formula	space group	method	result
hexagonal ZrMg14Ca	P-6m2	r2SCAN meta-GGA	mean Bader effective charge QB of Ca 1.14 e; mean Bader effective charge QB of Mg 0.33 e; mean Bader effective charge QB of Zr -5.71 e
monoclinic NaBr2Cl6	C2/c	r²SCAN+rVV10	mean Bader effective charge QB of Na 0.89 e; mean Bader effective charge QB of Br 0.33 e; mean Bader effective charge QB of Cl -0.26 e
triclinic Cs2Sb4O7	P-1	r2SCAN meta-GGA	mean Bader effective charge QB of Cs 0.86 e; mean Bader effective charge QB of Sb 1.86 e; mean Bader effective charge QB of O -1.31 e
tetragonal Cu2NiMn	I4/mmm	r2SCAN meta-GGA	mean Bader effective charge QB of Mn 0.67 e; mean Bader effective charge QB of Ni -0.30 e; mean Bader effective charge QB of Cu -0.18 e
Ti2Pd8Sb	C2/m	r2SCAN meta-GGA	mean Bader effective charge QB of Ti 1.57 e; mean Bader effective charge QB of Pd -0.45 e; mean Bader effective charge QB of Sb 0.50 e
rhombohedral Ta3Ti4HfN8	R-3m	r2SCAN meta-GGA	mean Bader effective charge QB of Hf 2.08 e; mean Bader effective charge QB of Ti 1.79 e; mean Bader effective charge QB of Ta 1.99 e; mean Bader effective charge QB of N -1.90 e
Sr2PtCu3Ge4	P-4m2	r2SCAN meta-GGA	mean Bader effective charge QB of Sr 1.39 e; mean Bader effective charge QB of Pt -1.04 e; mean Bader effective charge QB of Cu -0.21 e; mean Bader effective charge QB of Ge -0.27 e
cubic RhFe4V	F-43m	r2SCAN meta-GGA	mean Bader effective charge QB of V 1.08 e; mean Bader effective charge QB of Fe -0.07 e; mean Bader effective charge QB of Rh -0.79 e
orthorhombic IrRhB	Fdd2	r2SCAN meta-GGA	mean Bader effective charge QB of Rh 0.05 e; mean Bader effective charge QB of Ir -0.29 e; mean Bader effective charge QB of B 0.24 e
triclinic USe2O7	P-1	r²SCAN+rVV10	mean Bader effective charge QB of U 3.09 e; mean Bader effective charge QB of Se 2.13 e; mean Bader effective charge QB of O -1.05 e
orthorhombic BaGe	Cmcm	r2SCAN meta-GGA	mean Bader effective charge QB of Ba 1.14 e; mean Bader effective charge QB of Ge -1.14 e
tetragonal Bi2OSe2	P4/nmm	r²SCAN+rVV10	mean Bader effective charge QB of Bi 1.44 e; mean Bader effective charge QB of O -1.23 e; mean Bader effective charge QB of Se -0.83 e
KAgPu2Cl8	P2/m	r²SCAN+U	mean Bader effective charge QB of K 0.87 e; mean Bader effective charge QB of Ag 0.66 e; mean Bader effective charge QB of Pu 2.07 e; mean Bader effective charge QB of Cl -0.71 e
monoclinic Pd8NbTi2	C2/m	r2SCAN meta-GGA	mean Bader effective charge QB of Ti 1.55 e; mean Bader effective charge QB of Nb 1.49 e; mean Bader effective charge QB of Pd -0.57 e
Ir3Ga5	P-4n2	r2SCAN meta-GGA	mean Bader effective charge QB of Ir -1.02 e; mean Bader effective charge QB of Ga 0.61 e
monoclinic Cr2InRbO8	C2/m	r2SCAN meta-GGA	mean Bader effective charge QB of Rb 0.92 e; mean Bader effective charge QB of In 2.10 e; mean Bader effective charge QB of Cr 2.21 e; mean Bader effective charge QB of O -0.93 e